First-principles data

r2SCAN+rVV10 predicts that the KSr7Bi3Te3(02-21) surface in R3 has a specific surface energy of 0.7 J/m².